Computed values

With r2SCAN+D3(BJ), we obtain for the (10-11) facet of SrOs2O6 (space group P-31m, #162) (6.8 Å film) a surface electron affinity (EA) of 3.9 eV.

Calculations on DyFe4Si2 (space group Pnnm, #58) with r2SCAN yield a rigidity modulus of 76 GPa and a Young's modulus E of 192 GPa.

Calculations on K2MgZnP2 (space group Ibam, #72) with r2SCAN + spin-orbit coupling yield a spin splitting of the valence band of 0.00 meV, a valence-band spin-splitting coefficient α of 0.00 eV Å, a CB spin splitting of 0.00 meV and a coefficient α of the linear-in-k spin splitting in the conduction band of 0.00 eV Å.

With r2SCAN, we obtain for CaIn2ZrO6 (space group R3, #146) an electronic contribution to the dielectric constant of 4.15, an ionic dielectric constant of 9.64, a refractive index n of 2.04, a birefringence Δn of 0.059, an electronic zero-frequency reflectivity R(0) of 0.116 and an electronic polarizability of 16.1 Å³ per formula unit.

Calculations on substitutional O on the N site (O_N) in ZnBeSi2N4 (space group I-4, #82) with r2SCAN with HSE06 band edges (remark: further charges may be stable) yield an ε(+1/-1) − Ev of 4.70 eV and an Ec − ε(+1/-1) of 0.09 eV.

Calculations on C16H17NO2S (space group P21, #4) with r2SCAN+rVV10 yield a formation energy of -0.1 eV atom⁻¹.

Calculations on CsPaB2O6 (space group Pmn21) with r2SCAN yield a 5p orbital population per Cs atom (occupied states) of 6.0, an occupied Cs 5p band centre relative to the VBM of -6.52 eV, a 6d orbital population per Pa atom (occupied states) of 1.6, an occupied Pa 6d band centre relative to the VBM of -3.14 eV, a 5f orbital population per Pa atom (occupied states) of 1.5 and an occupied Pa 5f band centre relative to the VBM of -1.82 eV.

With r2SCAN, we obtain for KNbAs2O8 (space group P21/c, #14) a formation energy of -1.9 eV atom⁻¹.

Calculations on In2Ga3Al2P7 (space group R3m, #160) (+1.5% uniaxial strain along [1-100]) with optB88-vdW yield a computed electronic band gap of 1.0 eV.

Calculations on α-iron tetraphosphide with r2SCAN shifted to the HSE06 gap yield a computed absorption edge offset above Eg of 0.26 eV, an absorption threshold for vertical transitions at α = 10 μm⁻¹ of 2.63 eV, an α_direct at λ = 589 nm of 0.00 per μm and a η_max of an ideal 0.5 μm thick solar cell (direct transitions only) of 15.1 %.

Calculations on the (111) surface of V6CoGa (space group Pm-3) (ending in Ga over 3 V) with r2SCAN yield a workfunction of 4.2 eV.

Calculations on magnesium indium telluride (MgIn2Te4) (space group I-4, #82) with r2SCAN+rVV10 yield a formation energy of -0.6 eV atom⁻¹.

Calculations on the (001) facet of baddeleyite-type titanium dioxide (space group P21/c, #14) (outermost layer O, subsurface O and Ti) with r2SCAN yield a mean in-plane tensile surface stress of 1.8 N/m.

Calculations on Cu3SbS4 (space group P-43m, #215) with r2SCAN yield a λ_dip (reflectance) of 500 nm and a reflectivity at the dip of 22 %.

With r2SCAN, we obtain for SnV2O6 (space group C2/m, #12) a NN V–O separation of 1.78 angstrom and a NN Sn–O separation of 2.07 angstrom.

With LDA, we obtain for BaAgLiSe2 (space group Cmme, #67) (remark: doubtful) a direction-averaged hole mass mh (harmonic mean) of 0.611 m₀.

With HSE06, we obtain for K2YbCuCl6 (space group Fm-3m, #225) a largest absolute integrated magnetization in any Yb atomic sphere of 0.97 μB.

Calculations on LaAg3Zn (space group I4mm) with r2SCAN yield an absorption cross section per unit volume of a small sphere in water from 400 to 700 nm of 31 μm²/μm³ and an absorption cross section per unit volume of a small sphere in water from 700 to 1350 nm of 3.8 μm²/μm³.

With r2SCAN, we obtain for a neutral Sc vacancy defect (Vac_Sc) in ScFeSi (space group Pnma, #62) (Sc-rich) a formation energy E_f of 3.7 eV.

Calculations on MgGa2Te4 (space group I422, #97) with r2SCAN+rVV10 (remark: has imaginary modes) yield a lowest phonon frequency ω_min (imaginary shown as negative) of -116 cm^-1.

With SevenNet-l3i5 (machine-learned potential), we obtain for Ta2PtAl3 (space group P63/mmc) a bulk modulus K of 187 GPa.

With HSE06, we obtain for CoAuSe2 (space group R-3m, #166) a computed direct gap Eg^dir of 2.20 eV, a computed band-gap energy (incl. SOC) of 0.36 eV and a computed direct band gap with SOC of 2.18 eV.

Calculations on CuAlSe2 (space group P42/m) with HSE06 yield a computed electronic band gap of 3.8 eV. Measurements on CuAlSe2 (I-42d) find a band gap of 2.67 eV (direct).

With r2SCAN, we obtain for indium monosulfide (InS) (space group Pnnm, #58) (+1% biaxial strain in the (001) plane, other dimensions held) a wavenumber of the lowest-lying optical phonon at the Brillouin zone centre (negative if imaginary) of 42.67 cm^-1, an orientationally averaged electronic relative permittivity εr,∞ of 7.737 and a direction-averaged n(0) of 2.782.